With r²SCAN, we obtain for monoclinic Ni8RhIr2 in C2/m a convex hull distance ΔE_hull of 22 meV per atom, a cohesion energy of 5.16 eV atom⁻¹, a N(EF) of 1.04 per eV per atom, a bare Sommerfeld coefficient of 27.0 mJ/(mol K²), a D_calc of 12.36 g/cm3 and a DFT+SOC formation energy of 0.008 eV atom⁻¹.
With r²SCAN, we obtain for orthorhombic ZrMnFe in Amm2 a convex hull distance ΔE_hull of 43 meV per atom, a cohesion energy of 4.67 eV atom⁻¹, a N(EF) of 0.60 per eV per atom, a bare Sommerfeld coefficient of 4.23 mJ/(mol K²) and a D_calc of 7.15 g/cm3.